Calculated properties

According to DFT (LDA), LiRhF4 (Cmmm) has an atomic volume of 10 Å^3/atom. At the hybrid DFT (HSE06) level, KNbSe3 (Pm-3m) shows an atomic volume of 26 Å^3/atom.